Calculated properties

## wurtzite BN
r²SCAN+D3(BJ) results
unit-cell volume (4 atoms): 23.49 Å³

## Sn2Sc6N (Fm-3m)
DFT (r2SCAN) results
unit-cell volume (36 atoms): 723.6 Å³
volume per atom: 20.10 Å³

## TlPO2F2 (P2_1/m)
rev-vdW-DF2 results
unit-cell volume (Z = 2): 212.8 Å³

## Sc2Sr3O6 (I4/mmm)
PET-OMAD-S (machine-learned potential) results
unit-cell volume: 323.5 Å³
number of formula units Z: 2

## HfSc2N (Immm)
DFT (PBEsol) results
unit-cell volume: 140.3 Å³
number of atoms in the cell: 8
volume per atom: 17.54 Å³

## Sn2NiCu2Ag3 (Pmm2)
DFT (LDA) results
unit-cell volume: 123.7 Å³
number of atoms in the cell: 8

## Pt2SnHfSe8 (P2/m)
r²SCAN+rVV10 results
unit-cell volume: 285.7 Å³
number of atoms in the cell: 12
volume per atom: 23.81 Å³

## zinc-blende GaN (F-43m)
BEEF-vdW results
unit-cell volume (8 atoms): 95.06 Å³
volume per atom: 11.88 Å³

## BeTe (F-43m)
GFN1-xTB (tight binding) results
unit-cell volume: 171.4 Å³
number of formula units Z: 4

## CoMgLi2F6 (R3)
DFT (PBEsol) results
unit-cell volume (hexagonal axes): 304.5 Å³
number of formula units Z: 3
volume per atom: 10.15 Å³

## TbNiGa4 (Cmcm)
DFT (r2SCAN) results
unit-cell volume: 403.2 Å³
number of atoms in the cell: 24

## Al4Se3STe2 (C2)
PET-MAD-S 1.6 (machine-learned potential) results
remark: doubtful: this method may have relaxed the cell to another structure than the given one
unit-cell volume (20 atoms): 470.4 Å³